MACE-MPA-0 (machine-learned potential) predicts that FeCoPtNi in Pmmm has a lowest optical phonon at the zone centre (negative if imaginary) of 134.5 cm⁻¹. GGA-PBEsol gives Cu2HgPbS2Se2 in Fmm2 (remark: metallic, and in good metals electrons carry most of the heat; the lattice part leaves out scattering by electrons, so may be too high) a lowest optical phonon at the zone centre (negative if imaginary) of 42.06 cm⁻¹, a mean lattice thermal conductivity at 300 K of 2.206 W/(m K) and a mean lattice thermal conductivity at 300 K with a single isotope of each element of 2.217 W/(m K). r²SCAN+D3(BJ)-ATM gives Cs2K2OIBr in I4mm a lowest optical phonon at the zone centre (negative if imaginary) of 32.14 cm⁻¹, a mean electronic relative permittivity of 2.820 and a long-wavelength refractive index (mean over directions) of 1.679. GGA-PBEsol gives MgCdZn3S5 in R3m a lowest optical phonon at the zone centre (negative if imaginary) of 33.34 cm⁻¹, a mean electronic relative permittivity of 5.709 and a long-wavelength refractive index (mean over directions) of 2.389. HSE06 hybrid DFT predicts that Mg2SiSe4 in I-42m has a lowest optical phonon at the zone centre (negative if imaginary) of 63.11 cm⁻¹. r2SCAN meta-GGA gives GaSiCN in P3m1 a lowest optical phonon at the zone centre (negative if imaginary) of 204.4 cm⁻¹, a mean lattice thermal conductivity at 300 K of 203.8 W/(m K), a lattice thermal conductivity across the c axis at 300 K of 218.2 W/(m K), a lattice thermal conductivity along the c axis at 300 K of 174.8 W/(m K) and a mean lattice thermal conductivity at 300 K with a single isotope of each element of 221.7 W/(m K). GGA-PBEsol gives SiGe3 in R3m a lowest optical phonon at the zone centre (negative if imaginary) of 53.65 cm⁻¹. PET-OMat-S (machine-learned potential) gives V2B3 in Cmcm (+3% uniaxial strain parallel to [100]) a lowest optical phonon at the zone centre (negative if imaginary) of 179.0 cm⁻¹. PET-OMAD-S (machine-learned potential) predicts that ScIn2AlN4 in R-3m has a lowest optical phonon at the zone centre (negative if imaginary) of 96.22 cm⁻¹, a mean lattice thermal conductivity at 300 K of 6.879 W/(m K), a lattice thermal conductivity across the c axis at 300 K of 7.532 W/(m K), a lattice thermal conductivity along the c axis at 300 K of 5.574 W/(m K) and a mean lattice thermal conductivity at 300 K with a single isotope of each element of 6.884 W/(m K). HSE06 hybrid DFT predicts that Na2PbSnCl6 in R3 has a lowest optical phonon at the zone centre (negative if imaginary) of 53.34 cm⁻¹. PET-MAD-S 1.6 (machine-learned potential) gives HfZrCSi in Pmn21 a lowest optical phonon at the zone centre (negative if imaginary) of 87.84 cm⁻¹. PET-MAD-S 1.6 (machine-learned potential) predicts that InCu in P63/mmc (at 5 GPa) has a lowest optical phonon at the zone centre (negative if imaginary) of 112.7 cm⁻¹. PET-OMat-S (machine-learned potential) predicts that VNi5 in C2/m (+1% uniaxial strain parallel to [001]) has a lowest optical phonon at the zone centre (negative if imaginary) of 172.6 cm⁻¹. GGA-PBEsol predicts that PtAuBi3 in P21/m (cell parameters taken from NiAuBi3) has a lowest optical phonon at the zone centre (negative if imaginary) of 32.88 cm⁻¹. SOGGA gives Na2GeN2 in I4/mmm (ε_biax = +1.5% in the (100) plane) a lowest optical phonon at the zone centre (negative if imaginary) of 95.40 cm⁻¹. GGA-PBEsol gives Ru2CoCu in P-6m2 a lowest optical phonon at the zone centre (negative if imaginary) of 106.6 cm⁻¹. GGA-PBEsol gives BaMg2O3 in Immm (at 2 GPa) a lowest optical phonon at the zone centre (negative if imaginary) of 112.8 cm⁻¹, a mean lattice thermal conductivity at 300 K of 10.24 W/(m K) and a mean lattice thermal conductivity at 300 K with a single isotope of each element of 10.45 W/(m K). PET-OMat-S (machine-learned potential) gives ScHf4N4 in I4/m a lowest optical phonon at the zone centre (negative if imaginary) of 141.7 cm⁻¹. r2SCAN meta-GGA predicts that MgGa2Te3Se in P1 has a lowest optical phonon at the zone centre (negative if imaginary) of 60.55 cm⁻¹, a mean electronic relative permittivity of 7.201 and a long-wavelength refractive index (mean over directions) of 2.683. HSE06 hybrid DFT predicts that LiGaSeS in I212121 (ε_biax = +0.75% in the (001) plane) has a lowest optical phonon at the zone centre (negative if imaginary) of 91.92 cm⁻¹. GGA-PBEsol predicts that MgHg6Te7 in R3m (+1.6% uniaxial strain parallel to [0001]) has a lowest optical phonon at the zone centre (negative if imaginary) of 13.04 cm⁻¹. HSE06+D3(BJ) gives 1T-vanadium diselenide in P-3m1 (+1.6% biaxial (0001) strain at constant perpendicular cell length) a lowest optical phonon at the zone centre (negative if imaginary) of 151.0 cm⁻¹. AM05 gives rocksalt tin telluride (-2.25% uniaxial strain parallel to [001]) a lowest optical phonon at the zone centre (negative if imaginary) of 23.05 cm⁻¹. MACE-MPA-0 (machine-learned potential) predicts that Hg5BeSe2Te4 in P3m1 has a lowest optical phonon at the zone centre (negative if imaginary) of 17.03 cm⁻¹. GGA-PBEsol gives ScInW2N6 in Pm (-3% biaxial (100) strain at constant perpendicular cell length) a lowest optical phonon at the zone centre (negative if imaginary) of 43.55 cm⁻¹. r2SCAN meta-GGA predicts that Pt5Ag in P-62m has a lowest optical phonon at the zone centre (negative if imaginary) of 43.54 cm⁻¹. r2SCAN meta-GGA gives Hf2IrPd in Fm-3m (cell parameters taken from Hf2MnPd) a lowest optical phonon at the zone centre (negative if imaginary) of 84.78 cm⁻¹. HSE06 hybrid DFT gives ScY4N5 in I4/m (remark: doubtful: two programs disagree under PBEsol) a lowest optical phonon at the zone centre (negative if imaginary) of -87.85 cm⁻¹. HSE06 hybrid DFT predicts that BaLiCu2 in R3m has a lowest optical phonon at the zone centre (negative if imaginary) of 44.88 cm⁻¹. rVV10 gives tin sesquiselenide in R-3m (cell parameters taken from Sn2Te3) a lowest optical phonon at the zone centre (negative if imaginary) of 31.72 cm⁻¹. SevenNet-l3i5 (machine-learned potential) predicts that TiMo2 in Fd-3m has a lowest optical phonon at the zone centre (negative if imaginary) of 104.1 cm⁻¹. MACE-MPA-0 (machine-learned potential) predicts that manganese(II) oxide in P63mc (remark: not the ground state) has a lowest optical phonon at the zone centre (negative if imaginary) of 61.94 cm⁻¹.